{"formula": "TiRu7O16", "sg": "Immm, orthorhombic", "case": "for T = 600 K", "xc": "r2SCAN", "cutoff frequency for 50% of the phonon heat transport [cm-1]": 73, "cutoff frequency for 90% of the phonon heat transport [cm-1]": 216}
{"formula": "MgInAlF6", "sg": "P312, trigonal", "case": "for T = 300 K", "xc": "r2SCAN", "cutoff frequency for 50% of the phonon heat transport [cm-1]": 142, "cutoff frequency for 90% of the phonon heat transport [cm-1]": 337}
{"formula": "Ba2Cu(AsO4)2", "sg": "C2/m, monoclinic", "case": "for T = 600 K", "xc": "r2SCAN", "cutoff frequency for 50% of the phonon heat transport [cm-1]": 49, "cutoff frequency for 90% of the phonon heat transport [cm-1]": 381}
{"formula": "Tm2Cu(SO4)2(TeO3)2", "sg": "P-1", "case": "at 600 K", "xc": "r2SCAN", "cutoff frequency for 50% of the phonon heat transport [cm-1]": 47, "cutoff frequency for 90% of the phonon heat transport [cm-1]": 412}
{"formula": "LaAlTeO6", "sg": "P-31c, trigonal", "case": "for T = 600 K", "xc": "r2SCAN", "cutoff frequency for 50% of the phonon heat transport [cm-1]": 70, "cutoff frequency for 90% of the phonon heat transport [cm-1]": 244}
{"formula": "palladium disulfide", "sg": "C2/m, monoclinic", "case": "for T = 600 K", "xc": "r2SCAN+rVV10", "cutoff frequency for 50% of the phonon heat transport [cm-1]": 76, "cutoff frequency for 90% of the phonon heat transport [cm-1]": 146}
{"formula": "SrFe3(PO4)3", "sg": "Imma, orthorhombic", "case": "for T = 600 K", "xc": "r2SCAN+U", "cutoff frequency for 50% of the phonon heat transport [cm-1]": 59, "cutoff frequency for 90% of the phonon heat transport [cm-1]": 275}
{"formula": "BaSn(PO4)2", "sg": "P-3, trigonal", "case": "for T = 600 K", "xc": "r2SCAN", "cutoff frequency for 50% of the phonon heat transport [cm-1]": 60, "cutoff frequency for 90% of the phonon heat transport [cm-1]": 343}
{"formula": "NiCrTiS4", "sg": "Imma", "case": "at 600 K", "xc": "r2SCAN", "cutoff frequency for 50% of the phonon heat transport [cm-1]": 52, "cutoff frequency for 90% of the phonon heat transport [cm-1]": 152}
{"formula": "InAl2N3", "sg": "Cc, monoclinic", "case": "for T = 300 K", "xc": "r2SCAN", "cutoff frequency for 50% of the phonon heat transport [cm-1]": 76, "cutoff frequency for 90% of the phonon heat transport [cm-1]": 247}
{"formula": "Mg2Mn(PO4)2", "sg": "P2_1/c, monoclinic", "case": "for T = 600 K", "xc": "r2SCAN+U", "cutoff frequency for 50% of the phonon heat transport [cm-1]": 70, "cutoff frequency for 90% of the phonon heat transport [cm-1]": 206}
{"formula": "Ba2ZnSbAs", "sg": "P21/m", "case": "at 300 K", "xc": "r2SCAN+rVV10", "cutoff frequency for 50% of the phonon heat transport [cm-1]": 33, "cutoff frequency for 90% of the phonon heat transport [cm-1]": 86}
{"formula": "Mn5Ge2", "sg": "Ibam, orthorhombic", "case": "for T = 600 K", "xc": "r2SCAN", "cutoff frequency for 50% of the phonon heat transport [cm-1]": 67, "cutoff frequency for 90% of the phonon heat transport [cm-1]": 184}
{"formula": "Mn15O20Br6", "sg": "Fm-3m, cubic", "case": "for T = 600 K", "xc": "r2SCAN+U", "remark": "These force constants put the top of the spectrum at 667 cm⁻¹, where frozen waves give 708, so the fit is doubtful", "cutoff frequency for 50% of the phonon heat transport [cm-1]": 57, "cutoff frequency for 90% of the phonon heat transport [cm-1]": 199}
{"formula": "thulium disilicate", "sg": "C2/m, monoclinic", "case": "for T = 600 K", "xc": "r2SCAN", "cutoff frequency for 50% of the phonon heat transport [cm-1]": 60, "cutoff frequency for 90% of the phonon heat transport [cm-1]": 331}
{"formula": "NaTbS2", "sg": "R-3m", "case": "at 300 K", "xc": "r2SCAN", "cutoff frequency for 50% of the phonon heat transport [cm-1]": 67, "cutoff frequency for 90% of the phonon heat transport [cm-1]": 130}
{"formula": "La6MgGe2S14", "sg": "P3, trigonal", "case": "for T = 300 K", "xc": "r2SCAN", "cutoff frequency for 50% of the phonon heat transport [cm-1]": 36, "cutoff frequency for 90% of the phonon heat transport [cm-1]": 73}
{"formula": "In4GeSb2Te", "sg": "I-42m, tetragonal", "case": "for T = 300 K", "xc": "r2SCAN+rVV10", "cutoff frequency for 50% of the phonon heat transport [cm-1]": 28, "cutoff frequency for 90% of the phonon heat transport [cm-1]": 67}
{"formula": "bcc molybdenum", "case": "for T = 300 K", "xc": "r2SCAN", "cutoff frequency for 50% of the phonon heat transport [cm-1]": 138, "cutoff frequency for 90% of the phonon heat transport [cm-1]": 208}
{"formula": "Ba2MoO5", "sg": "Pna21", "case": "at 600 K", "xc": "r2SCAN", "cutoff frequency for 50% of the phonon heat transport [cm-1]": 43, "cutoff frequency for 90% of the phonon heat transport [cm-1]": 298}
{"formula": "sodium orthoantimonate", "sg": "P2/c, monoclinic", "case": "for T = 300 K", "xc": "r2SCAN", "cutoff frequency for 50% of the phonon heat transport [cm-1]": 61, "cutoff frequency for 90% of the phonon heat transport [cm-1]": 326}
{"formula": "Sr3Lu4O9", "sg": "R3, rhombohedral", "case": "for T = 600 K", "xc": "r2SCAN", "cutoff frequency for 50% of the phonon heat transport [cm-1]": 50, "cutoff frequency for 90% of the phonon heat transport [cm-1]": 123}
{"formula": "Sr2Bi2O5", "sg": "P21/m", "case": "at 300 K", "xc": "r2SCAN", "cutoff frequency for 50% of the phonon heat transport [cm-1]": 34, "cutoff frequency for 90% of the phonon heat transport [cm-1]": 116}
{"formula": "MgAlO(PO4)", "sg": "P2_1/c, monoclinic", "case": "for T = 300 K", "xc": "r2SCAN", "cutoff frequency for 50% of the phonon heat transport [cm-1]": 74, "cutoff frequency for 90% of the phonon heat transport [cm-1]": 192}